Formula  Space group  Functional  Calculated smallest direct gap [eV]  Calculated band gap with SOC [eV]
Na7O2Br3  I4/mmm, #139  HSE06  3.41  3.39